Calculated properties

1. antifluorite Na2Te, -2% axial strain in the [001] direction: DFT-LDA total energy per atom referenced to zero strain 1.120 meV per atom, σ (uniaxial, tension positive) -0.583 GPa
2. B2 AlCo in Pm-3m, cubic, -1% axial strain in the [001] direction: EAM (force field) total energy per atom referenced to zero strain 0.673 meV per atom, σ (uniaxial, tension positive) -1.978 GPa